DFT results

crystal, symmetry, case, theory, remark, result
"GaAs/Al0.875Ga0.125P0.8125Sb0.1875 heterojunction, (001) orientation, at the in-plane lattice constant of GaAs", -, -, HSE06 + spin-orbit coupling, -, CBM of Al0.875Ga0.125P0.8125Sb0.1875 relative to GaAs -0.138 eV; VBM of GaAs relative to Al0.875Ga0.125P0.8125Sb0.1875 0.445 eV; theoretical Eg(GaAs) 1.304 eV; theoretical Eg(Al0.875Ga0.125P0.8125Sb0.1875) 1.611 eV
HfZr2NbZn8, No. 8, "neutral Zr vacancy (V_Zr) (next to 1 Nb, 12 Zn and 3 Zr), supercell size: 36 atoms", HSE06, -, density of electronic states g(E) within roughly 0.4 eV on either side of the Fermi level 0.617 states/eV per atom
BaAuGeTe3, No. 11, -, r2SCAN+rVV10, -, Bader partial charge averaged over Ba sites 1.37 e; Bader partial charge averaged over Au sites -0.30 e; Bader partial charge averaged over Ge sites 0.53 e; Bader partial charge averaged over Te sites -0.53 e
tristrontium diantimonide, No. 164, -, r2SCAN+rVV10, -, occupation n_5s per Sb atom 1.8; VBM-referenced center of mass of the occupied Sb 5s partial DOS -8.45 eV; occupation n_5p per Sb atom 5.0; VBM-referenced center of mass of the occupied Sb 5p partial DOS -1.59 eV
KTl2Cl3, No. 71, -, r2SCAN+rVV10, -, E_form -1.55 eV per atom
CaCr2S4, No. 10, up-up-down spin configuration, HSE06, -, largest atomic spin magnetic moment 3.053 μ_B; total energy with respect to the solution started from parallel spins -0.580 meV per Cr atom
Pr2AlGe6, No. 12, -, r2SCAN, "metallic, and in good metals electrons carry most of the heat", bulk/shear modulus ratio 1.72; longitudinal wave velocity 4.66 km s⁻¹; vt 2.67 km s⁻¹; average sound velocity 2.96 km s⁻¹; Debye temperature θD 317 K; minimum lattice thermal conductivity κ_min 0.72 W/(m·K)
BaY6Si3B6O24F2, No. 156, -, r2SCAN, -, average second-order on-site IFC of Ba atoms 95 N/m; average second-order on-site IFC of Y atoms 242 N/m; average second-order on-site IFC of Si atoms 731 N/m; average second-order on-site IFC of B atoms 489 N/m; average second-order on-site IFC of O atoms 335 N/m; average second-order on-site IFC of F atoms 83 N/m